First-principles data

We ran r²SCAN on BiO6RhSr (space group P-31c) and found that its plasma energy is 1.12 eV, its rms electron group velocity at E_F is 1.60 ×10⁵ m/s, its figure of merit ρ_0λ is 73.4 ×10⁻¹⁶ Ω m², its minimum plasma frequency is 0.03 eV, its largest intraband plasma frequency is 1.37 eV and its ρλ product along the best axis is 49.0 ×10⁻¹⁶ Ω m². We ran r²SCAN on Cu13Ge3MoS16 (space group P-43n) and found that its plasma energy is 1.34 eV, its rms electron group velocity at E_F is 1.99 ×10⁵ m/s and its figure of merit ρ_0λ is 58.0 ×10⁻¹⁶ Ω m².